Computed values

With r2SCAN, we obtain for orthorhombic DyIr₂B₂ [Fddd] an imaginary part of the interband dielectric function at 0.5 eV of 41, an imaginary part of the interband dielectric function at 0.75 eV of 23, an imaginary part of the interband dielectric function at 1 eV of 16, an imaginary part of the interband dielectric function at 1.25 eV of 12, an imaginary part of the interband dielectric function at 1.5 eV of 9.0 and an imaginary part of the interband dielectric function at 2 eV of 9.8.